Simulation summary

We ran r²SCAN+rVV10 on Dy$_{2}$MgO$_{2}$Cl$_{4}$ [R$\bar{3}$m] and found that its volume of the unit cell (hexagonal axes) is 546.5 Å³ and its number of atoms in the cell is 27.

When θ-Al$_{2}$Cu is calculated with EAM (force field), the unit cell volume is 176.7 Å³, the number of formula units Z is 4 and the volume per atom is 14.72 Å³.

We ran DFT (r2SCAN) on CdO [Pm$\bar{3}$n] and found that its unit cell volume is 240.2 Å³ and its number of formula units Z is 6.

We ran DFT-PBEsol on alpha-MnMoO$_{4}$ [C2/m] and found that its volume of the unit cell (Z = 8) is 657.1 Å³.

We ran DFT (r2SCAN) on CaCl$_{2}$F$_{8}$ [C2/m] and found that its conventional cell volume is 346.5 Å³, its number of atoms in the cell is 22 and its volume per atom is 15.75 Å³.

We ran r²SCAN+U+rVV10 on Fe2OBr4 [C2/m] and found that its unit cell volume (14 atoms) is 394.2 Å³.

When Ga$_{2}$Al$_{3}$As$_{5}$ [I$\bar{4}$m2] is calculated with OFR2, the unit-cell volume is 452.2 Å³ and the number of formula units Z is 2.

When AuSb$_{4}$ [Ccce] is calculated with PET-MAD-S 1.6 (machine-learned potential) (remark: doubtful: it relaxed to a cell whose proportions differ from the given one's by over 8%), the conventional cell volume is 540.9 Å³ and the number of atoms in the cell is 20.

When Cu2InSnSb2 [R3m] is calculated with DFT-PBEsol, the volume of the conventional unit cell (hexagonal axes) is 395.4 Å³ and the number of formula units Z is 3.

We ran DFT (r2SCAN) on HfRhAl$_{5}$ [P4/mmm] and found that its unit-cell volume (Z = 1) is 116.5 Å³ and its volume per atom is 16.65 Å³.

We ran rev-vdW-DF2 on BaSbSi [P$\bar{6}$m2] and found that its volume of the unit cell (3 atoms) is 97.78 Å³ and its volume per atom is 32.59 Å³.

When HfSi5N8 [Pm] is calculated with PET-MAD-S 1.6 (machine-learned potential), the unit-cell volume (Z = 1) is 159.6 Å³.

When Cu$_{2}$ZnSnSSe$_{3}$ [P1] is calculated with rev-vdW-DF2, the cell volume is 185.2 Å³ and the number of formula units Z is 1.

We ran DFT (r2SCAN) on Ca$_{3}$Al$_{2}$Si$_{3}$O$_{12}$ [Ia$\bar{3}$d] and found that its volume of the unit cell is 1662 Å³ and its number of atoms in the cell is 160.

When MgZnAl$_{4}$S$_{8}$ [F$\bar{4}$3m] is calculated with DFT-PBE, the conventional cell volume is 1053 Å³ and the number of formula units Z is 4.

We ran DFT (r2SCAN) on Pb$_{2}$CdS$_{3}$ [Immm] and found that its conventional cell volume (12 atoms) is 294.5 Å³.

We ran DFT-PBEsol on CrW$_{3}$C$_{2}$N$_{2}$ [Fmm2] and found that its cell volume V (Z = 4) is 309.4 Å³.

When TiTaFe$_{2}$ [P4/mmm] is calculated with DFT (r2SCAN), the unit cell volume (4 atoms) is 55.12 Å³.

We ran r²SCAN+rVV10 on Ni$_{2}$RhAl [P4/mmm] and found that its cell volume is 47.60 Å³ and its number of formula units Z is 1.

We ran PW91 on HfMoCN [P3m1] and found that its unit cell volume (Z = 1) is 45.10 Å³.

When Na$_{2}$PTe$_{3}$ [C2/m] is calculated with r²SCAN+rVV10, the conventional cell volume (24 atoms) is 762.5 Å³ and the volume per atom is 31.77 Å³.

We ran DFT (LDA) on HfZrSiGeO$_{8}$ [I$\bar{4}$m2] and found that its cell volume V is 263.8 Å³ and its number of formula units Z is 2.

We ran hybrid DFT (HSE06) on MgAs$_{2}$O$_{6}$ [P4$_{2}$/mnm] and found that its conventional cell volume (Z = 2) is 167.4 Å³.

When La$_{2}$Y$_{2}$O$_{4}$TeF$_{2}$ [I4/mmm] is calculated with DFT (r2SCAN), the conventional cell volume (22 atoms) is 381.5 Å³.

When SrAuP [Cmcm] is calculated with DFT (LDA), the unit cell volume is 262.8 Å³, the number of atoms in the cell is 12 and the volume per atom is 21.90 Å³.

We ran revTPSS on TiTaMoAl [F-43m] and found that its cell volume (Z = 4) is 257.6 Å³.

We ran r²SCAN+D3(BJ) on Sn$_{2}$GeSi [Pmm2] and found that its conventional cell volume is 110.1 Å³ and its number of atoms in the cell is 4.

When Zr2InC MAX phase [P63/mmc] is calculated with DFT (r2SCAN), the unit cell volume is 147.2 Å³, the number of formula units Z is 2 and the volume per atom is 18.40 Å³.

We ran r²SCAN+rVV10 on ZrIrS4 [P2/m] and found that its unit cell volume is 237.6 Å³, its number of formula units Z is 2 and its volume per atom is 19.80 Å³.

We ran DFT-PBE on TaSi4Ge5 [Cm] and found that its cell volume (20 atoms) is 460.4 Å³.

We ran DFT-PBEsol on ZrTi$_{2}$Ge [Cmcm] and found that its volume of the unit cell (Z = 4) is 279.0 Å³.

When KAgSe [P4/nmm] is calculated with DFT-PBEsol, the unit-cell volume (Z = 2) is 150.8 Å³.